Simulation summary

Compound & Symmetry & Functional & Remark & Result \\
\hline
Sc2In2N & R-3m & DFT (r2SCAN) & - & unit cell volume (hexagonal axes, Z = 3) 284.8 Å³ \\
YScAl2N4 & R-3m & DFT (PBEsol) & - & unit cell volume (hexagonal axes, 48 atoms) 504.8 Å³ \\
NbAsSe & Immm & r²SCAN+SOC & - & unit cell volume (12 atoms) 228.4 Å³; volume per atom 19.04 Å³ \\
In2BP3O12 & P63/m & vdW-DF2 & - & unit cell volume (36 atoms) 479.5 Å³ \\
LuUF8 & P-42m & r²SCAN+U & - & cell volume V 125.5 Å³; number of atoms in the cell 10; volume per atom 12.55 Å³ \\
CoSBr & F-43m & r²SCAN+rVV10 & - & conventional cell volume (Z = 16) 929.8 Å³ \\
Sc7IrMo12O48 & P1 & DFT (r2SCAN) & - & conventional cell volume (68 atoms) 1221 Å³; volume per atom 17.95 Å³ \\
NaSrFe4As4 & Cmmm & DFT (r2SCAN) & - & volume of the conventional unit cell 392.6 Å³; number of atoms in the cell 20 \\
Ca2Bi2S7 & Imma & GAM & - & volume of the conventional unit cell (Z = 4) 1160 Å³; volume per atom 26.37 Å³ \\
Sc3Bi2Se & Immm & hybrid DFT (HSE06) & - & volume of the unit cell 295.6 Å³; number of atoms in the cell 12 \\
Co5As & Cmmm & hybrid DFT (HSE06) & doubtful: the cell isn't fully relaxed & unit-cell volume (Z = 2) 153.7 Å³ \\
Mn5Si3-type Zr5Si3 & P63/mcm & DFT (PBE) & - & unit cell volume 309.3 Å³; number of formula units Z 2 \\
RuCd2 & P4/mmm & hybrid DFT (HSE06) & - & unit cell volume 64.04 Å³; number of atoms in the cell 3 \\
Al2SiCN2 & Cmc21 & DFT (r2SCAN) & - & volume of the unit cell 249.1 Å³; number of atoms in the cell 24 \\
PdAu3Cu2Sn8 & Pm & hybrid DFT (HSE06) & - & unit-cell volume (Z = 1) 312.4 Å³ \\
Sc4Ir3Ag & R-3m & DFT (PBEsol) & - & cell volume (hexagonal axes, 24 atoms) 404.9 Å³ \\